- Ni2Pt2CoFe3 (Pmmm, no. 47), +1.5% uniaxial strain along [100]: PBEsol+DMFT largest screened d-shell local moment in the paramagnetic phase 2.437 μB, max. instantaneous d moment 2.713 μB